Calculated properties

PBEsol predicts that antiperovskite Sr3NSb (Pm-3m) (+1.6% biaxial strain in the (111) plane) has a bulk modulus B of 45 GPa.